r2SCAN predicts that LiScPdGe in P4/nmm has a conventional cell volume (8 atoms) of 133.7 Å³ and a volume per atom of 16.72 Å³. r2SCAN+D3(BJ) predicts that PdPt2Se6 in P-31c has a conventional cell volume of 367.4 Å³ and a number of formula units Z of 2. r2SCAN predicts that Sr3P2 in Pnma has a conventional cell volume of 603.4 Å³, a number of atoms in the cell of 20 and a volume per atom of 30.17 Å³. PBEsol gives Li3SbS4 in I-42m a conventional cell volume of 341.6 Å³ and a number of formula units Z of 2. PBEsol predicts that Al2Ga5InP6Sb2 in Fmm2 has a conventional cell volume of 1454 Å³, a number of formula units Z of 4 and a volume per atom of 22.72 Å³. r2SCAN+rVV10 predicts that Au2GaNi in Pmmm has a conventional cell volume of 59.73 Å³, a number of formula units Z of 1 and a volume per atom of 14.93 Å³. r2SCAN+rVV10 gives TlAgCdTe2 in I-4m2 a conventional cell volume (Z = 2) of 294.9 Å³. r2SCAN predicts that Al3Ba3Si2 in P63/mmc has a conventional cell volume of 429.3 Å³, a number of formula units Z of 2 and a volume per atom of 26.83 Å³. PET-OMat-S (machine-learned potential) gives F6SrV in Fm-3m a conventional cell volume of 642.7 Å³, a number of atoms in the cell of 32 and a volume per atom of 20.08 Å³. r2SCAN predicts that YOsP in Pnma has a conventional cell volume (Z = 4) of 204.7 Å³. PBEsol gives Ag3TaS2Te2 in C2 a conventional cell volume of 417.9 Å³ and a number of atoms in the cell of 16. r2SCAN+rVV10 predicts that rock salt dysprosium antimonide has a conventional cell volume (Z = 4) of 233.4 Å³. PET-MAD-S 1.6 (machine-learned potential) predicts that Bi2CsIn5 in P3m1 has a conventional cell volume of 293.3 Å³, a number of atoms in the cell of 8 and a volume per atom of 36.66 Å³. PET-OMat-S (machine-learned potential) predicts that Hf3B2 in P4/mbm has a conventional cell volume of 146.2 Å³, a number of atoms in the cell of 10 and a volume per atom of 14.62 Å³. r2SCAN predicts that Cd2La5Sr in P4/mmm has a conventional cell volume (Z = 1) of 275.9 Å³. r2SCAN+U predicts that Cu2F6NiRb2 in C2/m has a conventional cell volume (Z = 2) of 344.1 Å³. PET-OMAD-S (machine-learned potential) gives Cd3S2Te in I-4m2 a conventional cell volume (Z = 2) of 331.7 Å³ and a volume per atom of 27.64 Å³. PBEsol predicts that In2IrLi in Fm-3m has a conventional cell volume (Z = 4) of 267.0 Å³. PBEsol predicts that GeO6SiSn in P2 has a conventional cell volume of 155.3 Å³, a number of atoms in the cell of 9 and a volume per atom of 17.25 Å³. EAM (force field) predicts that MoTa3W2 in P2/m has a conventional cell volume of 100.9 Å³ and a number of formula units Z of 1. PBEsol gives RbCoF3 (rubidium cobalt fluoride) in Pm-3m a conventional cell volume (5 atoms) of 68.25 Å³. r2SCAN gives Cl2Cs3F4Fe in P4/mmm a conventional cell volume (Z = 1) of 236.3 Å³ and a volume per atom of 23.63 Å³. r2SCAN+rVV10 predicts that OsPdS3 in P2/m has a conventional cell volume of 1342 Å³ and a number of formula units Z of 16. rVV10 gives F2O6P2Ti in P-3m1 a conventional cell volume of 142.7 Å³ and a number of atoms in the cell of 11. HSE06 gives Mo6Pt7 in R-3m a conventional cell volume (hexagonal axes, 39 atoms) of 607.3 Å³. r2SCAN+rVV10 predicts that Cr3Mo3Rb2S6 in P-6 has a conventional cell volume of 290.5 Å³ and a number of atoms in the cell of 14. PET-MAD-S 1.6 (machine-learned potential) predicts that InMg2NaSe4 in Cm has a conventional cell volume of 449.5 Å³, a number of atoms in the cell of 16 and a volume per atom of 28.09 Å³. vdW-DF3-opt2 predicts that hcp hafnium has a conventional cell volume of 43.60 Å³ and a number of atoms in the cell of 2. HSE06 gives AuPd2Sn2 in C2/m a conventional cell volume of 197.1 Å³ and a number of atoms in the cell of 10. r2SCAN gives La3S3Se2TeTl3 in Cm a conventional cell volume (24 atoms) of 766.4 Å³ and a volume per atom of 31.93 Å³. PET-OMAD-S+D3(BJ) (machine-learned potential) gives Ba2H6Mg in P-3m1 a conventional cell volume of 116.7 Å³, a number of formula units Z of 1 and a volume per atom of 12.96 Å³. r2SCAN gives AlCoSi in P4/nmm a conventional cell volume (6 atoms) of 78.33 Å³ and a volume per atom of 13.05 Å³.